Computed values

Crystal  Symmetry  Theory  Result
DyCuW2O8  P-1  r2SCAN shifted to the HSE06 gap  refractive index n (λ → ∞) 2.23; electronic contribution to the dielectric constant 4.99; refractive index at 589 nm 2.38; Δn (long-wavelength limit) 0.299; birefringence value (Δn) at λ = 589 nm 0.432; E_onset (direct absorption, α = 1/μm) 2.58 eV
GdHTe  P-6m2  r2SCAN shifted to the HSE06 gap  refractive index n (λ → ∞) 3.02; electronic contribution to the dielectric constant 9.09; refractive index at 589 nm 3.42; Δn (long-wavelength limit) 0.158; birefringence value (Δn) at λ = 589 nm 0.172; E_onset (direct absorption, α = 1/μm) 2.41 eV
Pb3Pa2Se8  C2/m  r2SCAN+rVV10 shifted to the HSE06 gap  refractive index n (λ → ∞) 2.91; electronic contribution to the dielectric constant 8.45; refractive index at 589 nm 3.45; Δn (long-wavelength limit) 0.516; birefringence value (Δn) at λ = 589 nm 0.914; E_onset (direct absorption, α = 1/μm) 2.01 eV
Cu(SeO2)2(AsF6)2  C2  r2SCAN shifted to the HSE06 gap  refractive index n (λ → ∞) 1.57; electronic contribution to the dielectric constant 2.46; refractive index at 589 nm 1.59; Δn (long-wavelength limit) 0.061; birefringence value (Δn) at λ = 589 nm 0.071; Abbe number 36
Li3Tm3ZrSe8  R-3m  r2SCAN shifted to the HSE06 gap  refractive index n (λ → ∞) 2.57; electronic contribution to the dielectric constant 6.60; refractive index at 589 nm 2.90; Δn (long-wavelength limit) 0.185; birefringence value (Δn) at λ = 589 nm 0.344; E_onset (direct absorption, α = 1/μm) 2.13 eV
C24H24Cl6Cu2N4O8  P-1  r2SCAN+rVV10 shifted to the HSE06 gap  refractive index n (λ → ∞) 1.68; electronic contribution to the dielectric constant 2.81; refractive index at 589 nm 1.70; Δn (long-wavelength limit) 0.242; birefringence value (Δn) at λ = 589 nm 0.263; Abbe number 37
C34H26F2N10O4Pd  P-1  r2SCAN+rVV10 shifted to the HSE06 gap  refractive index n (λ → ∞) 2.07; electronic contribution to the dielectric constant 4.28; refractive index at 589 nm 2.77; Δn (long-wavelength limit) 0.876; birefringence value (Δn) at λ = 589 nm 2.289; E_onset (direct absorption, α = 1/μm) 2.16 eV
GaRuF6  R-3  r2SCAN shifted to the HSE06 gap  refractive index n (λ → ∞) 1.62; electronic contribution to the dielectric constant 2.63; refractive index at 589 nm 1.64; Δn (long-wavelength limit) 0.003; birefringence value (Δn) at λ = 589 nm 0.006; Abbe number 33